First-principles data

PBE predicts that Cs10Cu2Te2Se5 (P-3m1) has a total spin moment of 0.00 μB/formula unit.

LDA gives Ce8Sb2S15 (I41cd) a magnetic moment of 7.92 μB/formula unit.

r2SCAN predicts that Au(IO3)2 (P21/c) has a total spin moment per formula unit of 0.00 μB.

r2SCAN predicts that rock-salt MnO (Fm-3m) (remark: not the ground state) has a net magnetic moment of 5.0 μB/formula unit.

r2SCAN+rVV10 gives CdCl (P21/m) a net magnetic moment of 0.00 μB per formula unit.

r2SCAN predicts that MgGa3SnP5 (C2221) has a magnetic moment of 0.00 μB/formula unit.

HSE06 predicts that Pr2Mo4O15 (P-1) (remark: 4f moments left out) has a total magnetic moment per formula unit of 0.00 Bohr magnetons.

LDA predicts that MnGa2S4 (I-4) (remark: other calculations of this phase find no net moment) has a net magnetic moment of 5.00 μB per formula unit.

r2SCAN gives ThRhGe3 (I4mm) a magnetic moment of 0.00 μB/formula unit.

vdW-DF gives CoNi6 (C2/m) (remark: another spin order may be lower) a total spin moment of 5.34 μB/formula unit.

PBE gives Cs3LiPb4 (P-4m2) a total spin moment of 0.00 μB per formula unit.

revPBE predicts that PdNi2 (P-3m1) has a net moment of 1.67 μB/formula unit.

r2SCAN predicts that SrMg2Zn4 (Immm) has a net magnetic moment of 0.00 μB per formula unit.

HSEsol gives CuZn23Mo7TcN32 (Cm) a net magnetic moment of 0.00 μB per formula unit.

r2SCAN predicts that BeZnGe2As4 (I-4) has a magnetic moment of 0.00 μB per formula unit.

HSE06 predicts that SrCa3Ga4Al2O12(O2) (Cm) has a net magnetic moment of 0.00 μB/formula unit.

r2SCAN predicts that TiMoN2 (Pmmn) has a magnetic moment per formula unit of 0.00 μB.

r2SCAN+rVV10 gives Ti3FeCoIr (I4/mmm) (remark: another spin order may be lower) a total magnetic moment of 1.69 μB/formula unit.

r2SCAN+rVV10 gives LuMgTiH7 (P-1) a total magnetic moment of 0.00 μB per formula unit.

r2SCAN predicts that Zr4RhP (P4/mcc) has a magnetic moment of 0.00 μB/formula unit.

HSE06 predicts that MgNi2Ga2 (P-3m1) has a magnetic moment of 0.00 μB per formula unit.

r2SCAN predicts that CaY2Ga6 (P6/mmm) has a magnetic moment of 0.00 μB/formula unit.

r2SCAN predicts that SrCo2As2 (I4/mmm) has a magnetic moment per formula unit of 0.00 μB.

HSE06 predicts that Y2CoSi2 (C2/m) has a magnetic moment per formula unit of 1.70 μB.

r2SCAN predicts that NaCaRh4 (F-43m) has a net magnetic moment of 1.25 μB per formula unit.

MS-B86bl gives BiMnO3 (R3m) a total spin moment of 4.0 μB per formula unit.

r2SCAN predicts that GaAl2BN4 (Pc) has a total spin moment of 0.00 μB per formula unit.

r2SCAN gives TlZnVO4 (P63) a total magnetic moment per formula unit of 0.00 Bohr magnetons.

r2SCAN+rVV10 gives Fe3CoGa (Cm) a magnetic moment of 9.48 μB/formula unit.

BLYP gives Ni2P (P-62m) a net magnetic moment of 0.00 μB/formula unit.

r2SCAN predicts that CrFeB4 (P6/mmm) (remark: doubtful: it relaxed to a cell whose proportions differ from the given one's by over 8%; another spin order may be lower) has a total magnetic moment of 5.08 μB/formula unit.

vdW-DF gives Sr2Mn3As2O2 (I-4m2) (remark: another spin order may be lower) a total spin moment of 4.50 μB/formula unit.